Sc2RuCo (space group P4/mmm) by AM05 → unit cell volume 60.95 Å³, number of atoms in the cell 4
IrPt2Al4 (space group C2/m) by hybrid DFT (HSE06) → unit cell volume 211.0 Å³, number of formula units Z 2, volume per atom 15.07 Å³
Ta4Hf3VC6 (space group P1) by SevenNet-l3i5 (machine-learned potential) → unit cell volume (14 atoms) 180.4 Å³, volume per atom 12.89 Å³
Ti2AgAl3 (space group P3m1) by hybrid DFT (HSE06) → unit cell volume (6 atoms) 100.9 Å³, volume per atom 16.82 Å³
Ge2SSe (space group Pmn21) by rVV10 → unit cell volume (8 atoms) 188.7 Å³
ScWN3 (space group R-3) by DFT (r2SCAN) → unit cell volume (hexagonal axes) 349.8 Å³, number of atoms in the cell 30
NdMnGeH (space group P4/nmm) by DFT (r2SCAN) → unit cell volume (Z = 2) 133.6 Å³
Ta3SnTe6 (space group P63/mcm) by DFT (PBEsol) → unit cell volume 566.6 Å³, number of atoms in the cell 20
NaBa4CuC2O10 (space group I-42m) by PET-OMAD-S (machine-learned potential) → unit cell volume 517.8 Å³, number of atoms in the cell 36, volume per atom 14.38 Å³
Mg16Se13S3 (space group P63/mmc) by DFT (r2SCAN) → unit cell volume 1281 Å³, number of atoms in the cell 64, volume per atom 20.01 Å³
RuRhZnSn (space group F-43m) by DFT (PBEsol) → unit cell volume 235.0 Å³, number of formula units Z 4
RePTe (space group Pmn21) by r²SCANh → unit cell volume (6 atoms) 111.3 Å³
CaMnBi2 (space group P4/nmm) by MACE-MPA-0 (machine-learned potential) → unit cell volume (Z = 2) 224.7 Å³, volume per atom 28.09 Å³
HfZrV2Se2Te6 (space group Pm) by rev-vdW-DF2 → unit cell volume 313.3 Å³, number of formula units Z 1, volume per atom 26.11 Å³
VZr2CN2 (space group Immm) by PET-OMat-S (machine-learned potential) → unit cell volume 136.7 Å³, number of atoms in the cell 12, volume per atom 11.39 Å³
half-Heusler ScNiSb by DFT (r2SCAN) → unit cell volume 225.3 Å³, number of formula units Z 4
TiPd2CuAu (space group P21/m) by DFT (r2SCAN) → unit cell volume (Z = 2) 148.3 Å³
Co2GeSi (space group P21) by DFT (r2SCAN) → unit cell volume 90.00 Å³, number of formula units Z 2
Li4SnS4 (space group I-42m) by DFT (r2SCAN) → unit cell volume 393.5 Å³, number of atoms in the cell 18, volume per atom 21.86 Å³
SbNbTe4 (space group Cmmm) by DFT (LDA) → unit cell volume 381.0 Å³, number of atoms in the cell 12
Sc3Ni2Zn (space group P4/mmm) by DFT (r2SCAN) → unit cell volume 98.93 Å³, number of formula units Z 1
HfPd4Al3 (space group R-3m) by DFT (r2SCAN) → unit cell volume (hexagonal axes) 366.4 Å³, number of atoms in the cell 24
YMgPd4Zn2 (space group R-3m) by DFT (r2SCAN) → unit cell volume (hexagonal axes) 392.6 Å³, number of atoms in the cell 24, volume per atom 16.36 Å³
Sr2CdB2O6 (space group C2/m) by HISS → unit cell volume 269.1 Å³, number of atoms in the cell 22, volume per atom 12.23 Å³
Cd2Zn4SeTe5 (space group P3m1) by HSE12s → unit cell volume 359.9 Å³, number of atoms in the cell 12, volume per atom 29.99 Å³
HfZrGa (space group P4/nmm) by HSEsol → unit cell volume 120.3 Å³, number of formula units Z 2, volume per atom 20.04 Å³
Sn2SSe3 (space group P3m1) by PBE+D3(BJ) → unit cell volume 141.7 Å³, number of atoms in the cell 6, volume per atom 23.61 Å³
GdYAu (space group Pnma) by DFT (r2SCAN) → unit cell volume 321.2 Å³, number of atoms in the cell 12, volume per atom 26.77 Å³
LaTaO4 (space group P-4m2) by PET-OMat-S (machine-learned potential) → unit cell volume 76.38 Å³, number of formula units Z 1
BaCd2CuO4 (space group Amm2) by MACE-MPA-0 (machine-learned potential) → unit cell volume 292.8 Å³, number of formula units Z 2
Gd5Pt2In4 (space group Pbam) by DFT (r2SCAN) → unit cell volume (Z = 2) 547.1 Å³, volume per atom 24.87 Å³
Li4HgN2 (space group R-3m) by PET-OMAD-S (machine-learned potential) → unit cell volume (hexagonal axes, Z = 3) 228.1 Å³, volume per atom 10.86 Å³